Computed values

When Ni<sub>2</sub>Bi<sub>3</sub>O<sub>7</sub> (space group Cmc2<sub>1</sub>, orthorhombic) is calculated with PBE+U, the total magnetic moment per formula unit is 0.00 μB.

When K<sub>3</sub>Ba<sub>2</sub>TcO<sub>6</sub> (space group C2/m, monoclinic) is calculated with r2SCAN, the net magnetic moment is 0.00 μB/formula unit.

When SrSn<sub>2</sub>Se<sub>5</sub> (space group P6<sub>3</sub>/mcm, hexagonal) is calculated with r2SCAN (remark: the magnetic order is undecided), the total magnetic moment is 0.25 μB per formula unit.

We ran r2SCAN on Ti<sub>2</sub>MnFeRuCu (space group P4/nmm, tetragonal) and found that its total magnetic moment per formula unit is 0.38 μB.

When CaNi2Zn2 (space group I4/mmm) is calculated with PBEsol, the total magnetic moment is 0.00 μB per formula unit.

When KGa<sub>5</sub>Ge<sub>3</sub>Si<sub>12</sub>Se<sub>4</sub> (space group P-3m1, trigonal) is calculated with r2SCAN+rVV10, the magnetic moment is 0.00 μB/formula unit.

When VMnAl2 (space group P4/mmm) is calculated with LDA (remark: another spin order may be lower), the net magnetic moment is 2.00 μB/formula unit.

We ran r2SCAN+rVV10 on NaCo3O6 (space group C2/m) and found that its magnetic moment is 0.00 μB per formula unit.